First-principles data

| Formula | Symmetry | Method | Remark | Result |
|---|---|---|---|---|
| Co5Re3 | Pmm2, no. 25 | DFT-PBEsol | another spin order may be lower | total magnetic moment 4.81 μB per formula unit |
| Bi2Ca3Ge3O12 | Ia-3d, no. 230 | DFT (r2SCAN) | - | net magnetic moment 0.00 μB/formula unit |
| Co2GeNi2Sn | P3m1, no. 156 | DFT-PBEsol | - | magnetic moment 0.24 μB per formula unit |
| CsRbMn2F10 | Pmc21 | PBE+U | another spin order may be lower | total magnetic moment 6.01 μB/formula unit |